Calculated properties

Compound; Symmetry; Theory; Remark; Result
TiBr2; R3m; r2SCAN+D3(BJ); -; "unit cell volume (hexagonal axes) 203.6 Å³; number of formula units Z 3; volume per atom 22.62 Å³"
BiNiAu5; P4/mmm; DFT (LDA); -; cell volume V (7 atoms) 129.0 Å³
LiOH·H2O; Pm; DFT-r2SCAN; -; "cell volume V 45.18 Å³; number of atoms in the cell 6; volume per atom 7.530 Å³"
CdMnV; I4mm; SCAN+rVV10; -; "volume of the conventional unit cell (6 atoms) 86.02 Å³; volume per atom 14.34 Å³"
Fe2Co2As3S5; P1; DFT-r2SCAN; -; "unit cell volume (Z = 1) 171.1 Å³; volume per atom 14.26 Å³"
spinel Zr3N4; -; DFT-PBEsol; -; "cell volume V (Z = 8) 749.4 Å³; volume per atom 13.38 Å³"
Mo2Se; P-3m1; GFN1-xTB (tight binding); doubtful: it relaxed to a cell whose proportions differ from the given one's by over 8%; "unit-cell volume 232.8 Å³; number of atoms in the cell 9"
Ba6HfO8; Fm-3m; DFT-r2SCAN; -; unit-cell volume (60 atoms) 1246 Å³
CuCdO2; P4/mmm; PBE+D3(BJ); -; "cell volume V 46.63 Å³; number of atoms in the cell 4"
CuLiAs; F-43m; DFT-PBEsol; -; "unit cell volume 177.5 Å³; number of atoms in the cell 12"
zinc blende InP; -; PBE+D3(BJ); -; "unit cell volume 203.9 Å³; number of formula units Z 4; volume per atom 25.49 Å³"
MnV4Ta; F-43m; DFT-r2SCAN; -; "volume of the conventional unit cell (Z = 4) 345.8 Å³; volume per atom 14.41 Å³"
CdIn6Br8; R-3; r2SCAN+rVV10; -; "volume of the unit cell (hexagonal axes, 45 atoms) 1511 Å³; volume per atom 33.58 Å³"
AlGaIn2P4; I-4; PET-OMat-S (machine-learned potential); -; "unit cell volume 374.8 Å³; number of formula units Z 2"
MoSiGe; P3212; DFT-r2SCAN; -; cell volume (Z = 3) 127.3 Å³
C9H5ClFNO2S; P21/c; r2SCAN+rVV10; -; "cell volume 884.0 Å³; number of formula units Z 4"
RhBa4; Cmmm; r2SCAN+rVV10; -; cell volume (10 atoms) 506.5 Å³
BeCeGeH; P4/nmm; DFT-r2SCAN; -; "cell volume V (8 atoms) 121.8 Å³; volume per atom 15.23 Å³"
Ta2ZnBa3O9; P-3m1; DFT-r2SCAN; -; "cell volume V 206.1 Å³; number of atoms in the cell 15; volume per atom 13.74 Å³"
Al2Ga3P5; Cm; GFN1-xTB (tight binding); -; "unit cell volume 440.3 Å³; number of formula units Z 2"
Cu2Ca2PAs; P-6m2; DFT-PBEsol; -; "cell volume 112.4 Å³; number of formula units Z 1"
Pd5CaC3; P1; DFT-r2SCAN; -; "volume of the conventional unit cell 1014 Å³; number of atoms in the cell 72"
GaCuNiRh; F-43m; DFT-r2SCAN; -; "unit cell volume (16 atoms) 196.3 Å³; volume per atom 12.27 Å³"
KBaGeSi3; P21; DFT-r2SCAN; -; "cell volume (Z = 2) 306.4 Å³; volume per atom 25.53 Å³"